Calculated properties

r²SCAN run on Mg7Pt2Au2 (Imm2) finished: volume = 18.2 Å^3/atom
r²SCAN run on TiAl14 (P42/mnm) finished: ωp = 5.01 eV, rms band velocity at the Fermi level = 6.29 ×10⁵ m/s, ρ0λ product = 13.7 ×10⁻¹⁶ Ω m², minimum plasma energy ħω_p = 4.17 eV, maximum Drude plasma frequency = 6.35 eV, product of bulk resistivity and mean free path (ρ0λ) along the optimal axis = 9.09 ×10⁻¹⁶ Ω m²
r²SCAN run on BaO2 (Pnma) finished: elastic modulus c11 = 103 GPa, elastic modulus c12 = 44.3 GPa, elastic modulus c13 = 44.2 GPa, elastic modulus c22 = 146 GPa, elastic modulus c23 = 36.2 GPa, elastic modulus c33 = 105 GPa
r²SCAN run on ZrAl2Ge (I4/mmm) finished: calculated band-gap energy = 0.00 eV
r²SCAN run on Y4N2S3 (Pnnm) finished: hydrostatic pressure coefficient of the energy gap = 2.1 meV/GPa, calculated ∂Eg/∂(ln V) = -0.13 eV, calculated rate of change of the minimum vertical gap with the natural logarithm of volume = -0.39 eV, incompressibility K = 65.0 GPa
r²SCAN run on CoAuS2 (R-3m) finished: calculated Eg^dir (with SOC) = 1.38 eV
r2SCAN+rVV10 run on LaAuSb (P63/mmc) finished: vibrational Helmholtz energy A_vib at 50 K = 17 meV per atom, vibrational Helmholtz energy A_vib at 100 K = 9 meV per atom, vibrational Helmholtz energy A_vib at 200 K = -21 meV per atom, vibrational Helmholtz energy A_vib at 298 K = -63 meV per atom, vibrational Helmholtz energy A_vib at 600 K = -236 meV per atom, vibrational Helmholtz energy A_vib at 1000 K = -526 meV per atom
r²SCAN run on CdThTeO6 (P-31c) finished: nearest-neighbour Te–O distance = 1.93 angstrom, nearest-neighbour Cd–O distance = 2.29 angstrom, nearest-neighbour Th–O distance = 2.34 angstrom